First-principles data

[r2SCAN] Na₂VTeO₆ (Ima2): cell volume (Z = 4) = 511.6 Å³
[SOGGA] hafnium ruthenium silicide HfRu₅Si₄ (P4/mmm): cell volume (Z = 1) = 130.2 Å³, volume per atom = 13.02 Å³